Simulation summary

[PBEsol] In3Al3Sb2As4 (space group P3m1, No. 156), under an applied pressure of 4 GPa: lowest optical phonon at the zone centre (negative if imaginary) = 26.57 cm⁻¹
[r2SCAN] ScCu2 (space group I4/mmm, No. 139): logarithmic mean energy of the phonons that couple in r2SCAN = 14.8 meV, product of λ and the phonons' mean square energy in r2SCAN = 91 meV²
[HSE06] BeCdHg4Zn2Te8 (space group Cm, No. 8), under an applied pressure of 2 GPa: theoretical smallest direct gap = 0.889 eV
[r2SCAN] Ti10PdSb5 (space group I422): states at the Fermi level per eV per atom of its element (Ti 3d) = 0.84, states at the Fermi level per eV per atom of its element (Pd 4d) = 0.23, states at the Fermi level per eV per atom of its element (Sb 5s) = 0.008, states at the Fermi level per eV per atom of its element (Sb 5p) = 0.057
[r2SCAN] HfNb8 (11-3) surface (space group C2/m, No. 12), HfNb8 termination above HfNb8: work function = 4.5 eV
[HSE06] TiN (space group P63/mmc, No. 194) (remark: doubtful: it includes the strain energy of another functional's geometry): energy relative to the rocksalt structure = 121.8 meV/atom
[vdW-DF-cx] ordered SnSSe0.5Te0.5 (space group P3m1, No. 156): volume = 26 Å³ per atom
[r2SCAN] Cr6Ga3CN2 (space group Cmcm): density = 6.67 g/cm³, energy above competing phases = 20 meV/atom, cohesive energy = 4.23 eV/atom, states at Fermi level = 0.46 per eV per atom
[r2SCAN] Ni8B2As (space group C2/m, No. 12): reflectance (450 nm) = 53 %, reflectance (550 nm) = 58 %, reflectance (633 nm) = 61 %, reflectance (650 nm) = 62 %
[r2SCAN+U] Cu2FeF6 (space group P21/c, No. 14): energy above hull = 60 meV/atom, density = 4.46 g/cm³
[r2SCAN] AgAlP2S6 (space group Fdd2, No. 43): mean Bader charge (Ag) = 0.53 e, mean Bader charge (Al) = 2.35 e, mean Bader charge (P) = 1.30 e, mean Bader charge (S) = -0.91 e
[r2SCAN+rVV10 with HSE06 band edges] Mo(110)–LaAlO3(11−20) interface: electron barrier = 1.39 eV
[PBEsol+DMFT] Fe2NiGa inverse Heusler alloy: largest lasting moment of a d shell in the paramagnet = 2.422 μB, largest instantaneous moment of a d shell = 2.673 μB
[r2SCAN] La2Mg16In (space group R3m): states at the Fermi level = 0.29 per eV per atom
[r2SCAN] Mn2NbGa (space group Fm-3m, No. 225): colour CIELAB (L*) = 75, colour CIELAB (a*) = 4, colour CIELAB (b*) = -1, colour CIELAB (C*) = 4
[r2SCAN+rVV10] ordered SrTe0.8Se0.2 (space group I4/mmm, No. 139), calculated at 600 K: lattice thermal conductivity = 2.9 W/(m K), isotopically pure lattice thermal conductivity = 3.0 W/(m K), lattice thermal conductivity in 100 nm grains = 2.3 W/(m K), lattice thermal diffusivity = 2.6 mm²/s, isochoric heat capacity = 1.15 MJ/(m³ K), heat capacity weighted anharmonic linewidth percent of frequency = 3.2
[r2SCAN+rVV10] Tl(0001)–Y2Si2O7(110) interface (remark: this method failed a lab check: a work of adhesion's change between two substrates): work of separation = 0.49 J/m², work of adhesion (at most twice the metal's surface energy) = 0.49 J/m², contact angle = 88 degrees
[r2SCAN] ordered Sr0.25Ca0.75Sn3 (space group P4/mmm, No. 123): bulk modulus = 48 GPa
[PBEsol] NiPtPd8Bi2 (space group C2/m, No. 12), under an applied pressure of 4.5 GPa: volume = 15 Å³ per atom
[r2SCAN] HfAl2 (space group I41/amd, No. 141): states at the Fermi level = 0.24 per eV per atom
[r2SCAN+rVV10] Fe3TaSe5 (space group Pmm2): largest atomic moment = 3.28 μB, magnetisation = 0.00 T, size of the spin polarisation at Fermi level = 0.00 %, lead of parallel spins over the best other order = -198 meV per magnetic atom
[r2SCAN] PrZr2F11 (space group Ibam, No. 72): electronic permittivity = 2.32, ionic permittivity = 5.52, refractive index = 1.52, birefringence = 0.035, reflectance below the gap = 0.043, electronic polarisability = 15.9 Å³ per formula unit
[r2SCAN+rVV10 shifted to the HSE06 gap] ordered Cs1.5K0.5NpSe3 (space group C2/m, No. 12): theoretical onset above band gap = 0.16 eV, onset of direct absorption at 10 per μm = 2.97 eV, direct absorption at 589 nm = 3.3 per μm, efficiency of an ideal solar cell 0.5 μm thick by direct absorption = 22.6 %
[PET-MAD-S 1.6 (machine-learned potential)] ordered MgSi0.5Ge0.5O3 (space group C2/m, No. 12): transverse speed of sound in a polycrystal = 4.575 km/s, elastic Debye temperature = 740.9 K